hexagonal Sc₃Al in P6₃/mmc | r²SCAN | spontaneous magnetization 0.21 T | spin polarization at E_F 45 %
Ca5As8 in C2/m | r2SCAN+rVV10 | E_hull 17 meV per atom | energy of cohesion 3.73 eV per atom | density 4.07 g/cc
V2Cr3Si3 in Ibam | r2SCAN + spin-orbit coupling | V orbital magnetic moment (spin quantization axis along b) -0.005 μ_B | m_orb(V) for M ∥ a -0.006 μ_B
tetragonal Ta₄FeGe in P4/mcc | r2SCAN + spin-orbit coupling | orbital moment μ_L of Fe for spins parallel to the c axis 0.099 μ_B | Ta orbital magnetic moment (spin quantization axis along b) -0.007 μ_B | Fe orbital magnetic moment (spin quantization axis along b) 0.049 μ_B